{"compound": "barium metasilicate", "space_group": "P212121", "system": "at 300 kelvin", "method": "r2SCAN meta-GGA", "median speed of heat-carrying phonons along the lowest-κ direction [km s⁻¹]": 1.5}